compound & space group & theory & result \\
\hline
InAlO2 & R-3m & DFT-r2SCAN & field gradient Vzz (In) 10.7 ×10²¹ V/m²; field gradient's asymmetry (In) 0.00; quadrupole coupling size (In) 199 MHz; highest NQR line (In) 33.2 MHz; field gradient's asymmetry (Al) 0.00 \\
SrGe2O3S2 & P21/c & DFT-r2SCAN & field gradient Vzz (Sr) -1.95 ×10²¹ V/m²; field gradient's asymmetry (Sr) 0.52; quadrupole coupling size (Sr) 14.4 MHz; highest NQR line (Sr) 2.35 MHz \\
C14H20Cl2N2Na2O7S2 & C2 & r2SCAN+rVV10 & field gradient Vzz (Cl) 45.0 ×10²¹ V/m²; field gradient's asymmetry (Cl) 0.04; quadrupole coupling size (Cl) 88.9 MHz; highest NQR line (Cl) 44.4 MHz \\
Sr3Ni2As3 & Cmcm & DFT-r2SCAN & field gradient Vzz (Ni) 2.53 ×10²¹ V/m²; field gradient's asymmetry (Ni) 0.45; quadrupole coupling size (Ni) 9.91 MHz; highest NQR line (Ni) 5.12 MHz \\
Zn2In & P63/mmc & DFT-r2SCAN & field gradient Vzz (In) 6.95 ×10²¹ V/m²; field gradient's asymmetry (In) 0.00; quadrupole coupling size (In) 130 MHz; highest NQR line (In) 21.6 MHz \\
Ca2SnVO6 & P21/c & r2SCAN+U & field gradient Vzz (Ca) -2.46 ×10²¹ V/m²; field gradient's asymmetry (Ca) 0.27; quadrupole coupling size (Ca) 2.43 MHz; highest NQR line (Ca) 0.517 MHz; field gradient Vzz (Sn) 8.16 ×10²¹ V/m²; field gradient's asymmetry (Sn) 0.33 \\
TlTaH2Cl8 & P-1 & r2SCAN+rVV10 & field gradient Vzz (H) 2.16 ×10²¹ V/m²; field gradient's asymmetry (H) 0.02; quadrupole coupling size (H) 0.149 MHz; highest NQR line (H) 0.113 MHz \\
Ba12GaSi3S20 & Pm & r2SCAN+rVV10 & field gradient Vzz (Ga) -3.53 ×10²¹ V/m²; field gradient's asymmetry (Ga) 0.70; quadrupole coupling size (Ga) 14.6 MHz; highest NQR line (Ga) 7.87 MHz \\
Nb2Fe3Ru & P63/mmc & DFT-r2SCAN & field gradient Vzz (Nb) 1.80 ×10²¹ V/m²; field gradient's asymmetry (Nb) 0.00; quadrupole coupling size (Nb) 14.0 MHz; highest NQR line (Nb) 2.33 MHz; field gradient Vzz (Fe) 3.24 ×10²¹ V/m²; field gradient's asymmetry (Fe) 0.88 \\
Rb2Cu3PdF12 & R-3m & r2SCAN+U & field gradient Vzz (Rb) 0.41 ×10²¹ V/m²; field gradient's asymmetry (Rb) 0.41; quadrupole coupling size (Rb) 1.32 MHz; highest NQR line (Rb) 0.680 MHz; field gradient Vzz (Cu) -21.5 ×10²¹ V/m²; field gradient's asymmetry (Cu) 0.06 \\
PdSnSb & P21/c & DFT-r2SCAN & field gradient Vzz (Pd) 3.24 ×10²¹ V/m²; field gradient's asymmetry (Pd) 0.52; quadrupole coupling size (Pd) 51.7 MHz; highest NQR line (Pd) 14.8 MHz; field gradient Vzz (Sn) 16.6 ×10²¹ V/m²; field gradient's asymmetry (Sn) 0.92 \\
Pd3AuBi2Sb6 & R-3 & DFT-r2SCAN & field gradient Vzz (Pd) -1.59 ×10²¹ V/m²; field gradient's asymmetry (Pd) 0.22; quadrupole coupling size (Pd) 25.4 MHz; highest NQR line (Pd) 7.55 MHz; field gradient Vzz (Bi) 2.85 ×10²¹ V/m²; field gradient's asymmetry (Bi) 0.00 \\
MnNiPdAl & I-4m2 & DFT-r2SCAN & field gradient Vzz (Al) 0.03 ×10²¹ V/m² \\
CsPbVSe4 & P21/m & r2SCAN+rVV10 & field gradient Vzz (V) -1.29 ×10²¹ V/m²; field gradient's asymmetry (V) 0.46; quadrupole coupling size (V) 1.62 MHz; highest NQR line (V) 0.339 MHz \\
Nb5GaSb2 & I4/mcm & DFT-r2SCAN & field gradient Vzz (Ga) 4.55 ×10²¹ V/m²; field gradient's asymmetry (Ga) 0.00; quadrupole coupling size (Ga) 18.8 MHz; highest NQR line (Ga) 9.41 MHz; field gradient Vzz (Sb) 14.1 ×10²¹ V/m²; field gradient's asymmetry (Sb) 0.35 \\
La2Rh6As3 & P-62m & DFT-r2SCAN & field gradient Vzz (La) 6.88 ×10²¹ V/m²; field gradient's asymmetry (La) 0.00; quadrupole coupling size (La) 34.3 MHz; highest NQR line (La) 7.34 MHz; field gradient Vzz (As) -1.66 ×10²¹ V/m²; field gradient's asymmetry (As) 0.51 \\
Sr2Ag3ZnIn4 & P-4m2 & DFT-r2SCAN & field gradient Vzz (Sr) 1.84 ×10²¹ V/m²; field gradient's asymmetry (Sr) 0.18; quadrupole coupling size (Sr) 13.6 MHz; highest NQR line (Sr) 2.26 MHz; field gradient Vzz (Zn) -0.74 ×10²¹ V/m²; field gradient's asymmetry (Zn) 0.00 \\
TlInPo2 & I4/mcm & r2SCAN+rVV10 & field gradient Vzz (Tl) 2.41 ×10²¹ V/m²; field gradient's asymmetry (Tl) 0.00; field gradient Vzz (In) -0.27 ×10²¹ V/m²; field gradient's asymmetry (In) 0.00; quadrupole coupling size (In) 5.07 MHz; highest NQR line (In) 0.845 MHz \\
Fr2LiAmI6 & Fm-3m & r2SCAN+rVV10 & field gradient Vzz (Fr) -0.72 ×10²¹ V/m²; field gradient's asymmetry (Fr) 0.00; field gradient Vzz (Li) 0.00 ×10²¹ V/m²; field gradient Vzz (I) 15.0 ×10²¹ V/m²; field gradient's asymmetry (I) 0.20; quadrupole coupling size (I) 250 MHz \\
CrCoAs & Pnma & DFT-r2SCAN & field gradient Vzz (Cr) -1.65 ×10²¹ V/m²; field gradient's asymmetry (Cr) 0.47; quadrupole coupling size (Cr) 5.97 MHz; highest NQR line (Cr) 3.10 MHz; field gradient Vzz (Co) 1.15 ×10²¹ V/m²; field gradient's asymmetry (Co) 0.29 \\
Sc8Ru2Pt & Imm2 & DFT-r2SCAN & field gradient Vzz (Ru) 8.86 ×10²¹ V/m²; field gradient's asymmetry (Ru) 0.22; quadrupole coupling size (Ru) 98.5 MHz; highest NQR line (Ru) 29.3 MHz \\
La6PtBi2 & P-62m & r2SCAN+rVV10 & field gradient Vzz (Bi) 2.44 ×10²¹ V/m²; quadrupole coupling size (Bi) 24.9 MHz; highest NQR line (Bi) 4.13 MHz \\
CuInHfS3 & P21/m & DFT-r2SCAN & field gradient Vzz (Cu) 1.59 ×10²¹ V/m²; field gradient's asymmetry (Cu) 0.05; quadrupole coupling size (Cu) 8.47 MHz; highest NQR line (Cu) 4.23 MHz; field gradient Vzz (In) 2.00 ×10²¹ V/m²; field gradient's asymmetry (In) 0.69 \\
V5CAs3 & P63/mcm & DFT-r2SCAN & field gradient Vzz (C) -0.06 ×10²¹ V/m²; field gradient's asymmetry (C) 0.00; field gradient Vzz (As) 12.5 ×10²¹ V/m²; field gradient's asymmetry (As) 0.64; quadrupole coupling size (As) 93.8 MHz; highest NQR line (As) 50.0 MHz \\